Calculated properties

LaY2Al9 (R-3m) by SevenNet-l3i5 (machine-learned potential) => unit-cell volume (hexagonal axes) 731.2 Å³, number of formula units Z 3
MgMnF6 (R-3, rhombohedral) by r2SCAN+U => unit cell volume (hexagonal axes) 281.0 Å³, number of formula units Z 3